Simulation summary

Cs₃ClF₆ in Immm | DFT (r2SCAN) | E_above_hull: 16 meV per atom | crystal binding energy relative to isolated atoms: 2.92 eV atom⁻¹ | crystallographic density Dx: 4.01 g cm⁻³
Gd₂HfO₅ in Pnma, temp. 300 K | DFT (r2SCAN) | κL,a: 4.4 W m⁻¹ K⁻¹ | LTC along the b-axis: 9.1 W m⁻¹ K⁻¹ | κL along c: 4.7 W m⁻¹ K⁻¹
Zr₃Ga in I4/mmm | DFT (r2SCAN) | unscreened free-carrier plasma energy ħω_p: 3.85 eV | minimum unscreened ħω_p over polarizations: 2.63 eV | position of the lowest plasmon resonance: 16.27 eV | solar absorptivity of the opaque material: 39 % | VLT (10 nm film): 20 % | bandwidth of hyperbolic dispersion: 0.00 eV
MgOsO4 in Cmmm | DFT (r2SCAN) | ⟨q_Bader⟩(Mg): 1.77 e | ⟨q_Bader⟩(Os): 2.56 e | ⟨q_Bader⟩(O): -1.08 e
Ba₄PdCu₃ in Pmm2 | DFT (r2SCAN) | average volume per atom: 32.4 Å3/atom
Pr₃Os₄Ge₁₃ in Pm3̄n, 189Os nuclear gamma resonance (NGR) spectrum | DFT (r2SCAN) | isomer shift δ at the Os site referred to the iridium-189 source: 0.40 mm/s
CaIr(BO₃)₂ in R3̄ | DFT (r2SCAN) | E_above_hull: 91 meV per atom | crystal binding energy relative to isolated atoms: 6.11 eV atom⁻¹ | crystallographic density Dx: 5.48 g cm⁻³ | formation energy per atom including spin-orbit coupling: -2.263 eV atom⁻¹ | E_coh (SOC): 6.05 eV atom⁻¹
Ba₅Sr₄ in I4/mmm, neutral native strontium interstitial, Ba-rich environment, 27 atoms per supercell | DFT (PBEsol) | formation energy: 1.94 eV